First-principles data

We ran r²SCAN on MgNi(CN)2 (R-3m, No. 166) (remark: the magnetic order is undecided) and found that its total magnetic moment is 0.2 μB per formula unit.